Computed values

## Ga₅MoRu₆ (Immm), Mössbauer hyperfine parameters of 99Ru
r²SCAN results
site-averaged isomer shift δIS (rel. to Ru metal): -0.51 mm/s

## FeAuF5 (C2/c)
r2SCAN+rVV10 results
magnetization M: 0.6 μB/atom

## NiPd₃Sb₈ (R-3), neutral antimony on the palladium site, calculated in a cell of 24 atoms
HSE06 results
electronic density of states near the Fermi level (within about 0.4 eV): 0.318 states/eV per atom

## ScMnNiSi2 (I-4m2)
r²SCAN results
mean atomic volume: 15 A^3/atom